compound	symmetry	theory	result
Na2LiCe3S6	C2/m	DFT (r2SCAN)	occupation n_5d per Ce atom 1.7; occupation n_4f per Ce atom 1.2; band center ε_4f − E_VBM of occupied Ce states -0.35 eV; occupation n_3p per S atom 4.8; band center ε_3p − E_VBM of occupied S states -3.16 eV
Sm(HCO2)3	R3m	DFT (r2SCAN)	occupation n_2p per O atom 4.7; band center ε_2p − E_VBM of occupied O states -3.09 eV
HfPt12Sn3	P4/mmm	DFT (r2SCAN)	occupation n_5p per Sn atom 2.5; tin 5p band centre (filled states only, Fermi level at zero) -5.47 eV
Hf8CN4	R-3m	DFT (r2SCAN)	occupation n_5d per Hf atom 2.7; hafnium 5d band centre (filled states only, Fermi level at zero) -3.00 eV; occupation n_2p per C atom 3.4; carbon 2p band centre (filled states only, Fermi level at zero) -3.79 eV; occupation n_2p per N atom 4.0; nitrogen 2p band centre (filled states only, Fermi level at zero) -5.72 eV